Calculated properties

We ran r2SCAN+U on chromium(II) orthosilicate in No. 70 and found that its unit cell volume (56 atoms) is 615.4 Å³. When Ca4Ni3C5 in C2/m is calculated with r²SCAN, the cell volume is 371.5 Å³ and the number of atoms in the cell is 24. We ran PBEsol on BaY2Zr in P-6m2 and found that its cell volume V (4 atoms) is 127.4 Å³. We ran PBEsol on Li3Tl2Br5 in C2/m and found that its volume of the conventional unit cell is 532.4 Å³, its number of atoms in the cell is 20 and its volume per atom is 26.62 Å³. When kesterite CuAgZnSnS4 is calculated with MACE-MPA-0 (machine-learned potential), the unit cell volume (Z = 2) is 351.3 Å³. We ran r2SCAN+rVV10 on yttrium oxynitrate in No. 54 and found that its unit cell volume (Z = 4) is 272.9 Å³. When IrCo5 in No. 12 is calculated with SevenNet-0 (machine-learned potential), the unit-cell volume is 137.5 Å³ and the number of formula units Z is 2. When cadmium cyanamide in No. 166 is calculated with HSEsol, the cell volume (hexagonal axes, Z = 3) is 154.6 Å³. When SrBaZr2O6 in No. 123 is calculated with r²SCAN, the unit-cell volume is 145.7 Å³ and the number of formula units Z is 1. We ran PBE+D3 on Y5Pb3 in No. 193 and found that its cell volume (16 atoms) is 456.8 Å³. We ran HSE06 on CaZn2As2 in No. 164 and found that its unit-cell volume (5 atoms) is 105.7 Å³. We ran r²SCAN on K6O2Se in P-31m and found that its cell volume is 288.4 Å³ and its number of formula units Z is 1.